Computed values

| crystal | space group | system | functional | remark | highest Γ-point phonon frequency [1/cm] |
|---|---|---|---|---|---|
| tetragonal Al1 Ni7 | I4/mmm | -1.5% (100) biaxial strain | EAM (force field) | without LO-TO splitting | 370 |